r2SCAN run on SrAg2Ga (R-3m), -0.8% uniaxial strain along [1-100] finished: lowest optical phonon frequency at Γ (imaginary shown as negative) = 43.63 cm⁻¹
HSE06 run on fluorite-type LuH2 (Fm-3m), +3% shear strain between [001] and [110] finished: lowest optical phonon frequency at Γ (imaginary shown as negative) = 946.9 cm⁻¹
SevenNet-0 (machine-learned potential) run on In2Tl2Al3As7 (R3m) finished: lowest optical phonon frequency at Γ (imaginary shown as negative) = 21.25 cm⁻¹
PBEsol run on HfSi2C3 (P3m1) finished: lowest optical phonon frequency at Γ (imaginary shown as negative) = -27.99 cm⁻¹
HSE06 run on Sc2CH2 (P-3m1), under biaxial strain of +1% in the (0001) plane finished: lowest optical phonon frequency at Γ (imaginary shown as negative) = 213.6 cm⁻¹
PBEsol run on TiAgZnCd (P4mm) finished: lowest optical phonon frequency at Γ (imaginary shown as negative) = 85.84 cm⁻¹, ab-plane electron-phonon resistivity at 300 K = 14.78 micro-ohm cm, phonon-limited resistivity along the c axis at 300 K = 26.90 micro-ohm cm, electron-phonon coupling constant λ = 0.314, electron mean free path at 300 K = 7.057 nm
LDA run on molybdenum monoarsenide (MoAs) (P-6m2) finished: lowest optical phonon frequency at Γ (imaginary shown as negative) = 293.0 cm⁻¹
r2SCAN+rVV10 run on GeIBr (C2/m) finished: lowest optical phonon frequency at Γ (imaginary shown as negative) = 40.12 cm⁻¹
PET-OMat-S (machine-learned potential) run on In5N4P (R3m), -2.25% uniaxial strain parallel to [0001] finished: lowest optical phonon frequency at Γ (imaginary shown as negative) = 37.20 cm⁻¹
r2SCAN+D3(BJ) run on C5P4 (R3c), external pressure of 1.5 GPa finished: lowest optical phonon frequency at Γ (imaginary shown as negative) = 41.17 cm⁻¹
HSE06 run on LiYSe2 (I41/amd), keeping the LiYS2 lattice finished: lowest optical phonon frequency at Γ (imaginary shown as negative) = 81.05 cm⁻¹
r2SCAN+D4 run on Bi3O4Br (P4/mmm) finished: lowest optical phonon frequency at Γ (imaginary shown as negative) = 56.31 cm⁻¹, ε∞ (isotropic average) = 6.014, static refractive index n(0) averaged over directions = 2.452, refractive index difference ne − no = -0.168
SevenNet-l3i5 (machine-learned potential) run on YPdAl2 (Cmcm) finished: lowest optical phonon frequency at Γ (imaginary shown as negative) = 84.15 cm⁻¹
PBEsol run on BaSrF2 (R-3m) finished: lowest optical phonon frequency at Γ (imaginary shown as negative) = 72.59 cm⁻¹
LDA run on titanium tritelluride (TiTe3) (P21/m), external pressure of 8 GPa finished: lowest optical phonon frequency at Γ (imaginary shown as negative) = 45.33 cm⁻¹
PBEsol run on LuCuO2 (P63/mmc), -0.5% biaxial strain in the (10-10) plane finished: lowest optical phonon frequency at Γ (imaginary shown as negative) = 26.02 cm⁻¹, ε∞ (isotropic average) = 5.261, static refractive index n(0) averaged over directions = 2.294